DFT results

Crystal, Symmetry, Theory, Enthalpy of formation [eV atom⁻¹]
Ge₄Ni₄Sc₃, #71, r2SCAN meta-GGA, -0.76
As₅Zn₆, #167, r2SCAN meta-GGA, -0.16